Calculations on Nb2VMn3Al6 (space group Imm2) with MACE-MPA-0 (machine-learned potential) yield a S-wave velocity of the polycrystalline material of 2.761 km/s and a Debye temperature from elastic constants of 386.5 K.

With PBEsol, we obtain for La2YCu3O6 (space group C2/m) a S-wave velocity of the polycrystalline material of 2.322 km/s and a Debye temperature from elastic constants of 305.0 K.

With PBEsol, we obtain for monoclinic Mg2TaN3 (space group C2/m) a S-wave velocity of the polycrystalline material of 4.431 km/s and a Debye temperature from elastic constants of 668.9 K.

With SevenNet-l3i5 (machine-learned potential), we obtain for monoclinic K2Cd2STeSe (space group Cm) a S-wave velocity of the polycrystalline material of 1.370 km/s and a Debye temperature from elastic constants of 141.8 K.